Computed values

Task: estimate the HISS result for Sc10SbAs7Se2 (Pm, No. 6).
Answer: unit cell volume (Z = 1) 416.0 Å³